Computed values

[r2SCAN with HSE06 band edges] Ca2GeMg2Si (P4mm), point defect Li_{Ca}, Wyckoff site 1b, x = 0.5, y = 0.5, z = 0.31: acceptor ionization energy (0/−1) = 0.01 eV, (0/−1) thermodynamic transition level below the conduction band edge = 0.48 eV
[HSE06] Al2P4Sr3 (C2/c), point defect H_{i}: (+1/−1) thermodynamic transition level above the valence band edge = 1.38 eV, (+1/−1) thermodynamic transition level below the conduction band edge = 0.60 eV